Calculated properties

1. Ba2TlPCl2 (space group P-6m2), -1.5% uniaxial strain along [1-100]: DFT (r2SCAN) average volume per atom 34.7 Å³ per atom